[r²SCAN+rVV10] YMg (100)/CuAl2 (101) stack: ideal work of separation = 2.57 J/m^2, minimum interfacial distance = 2.67 angstrom, work function difference (film minus the substrate) = -1.65 eV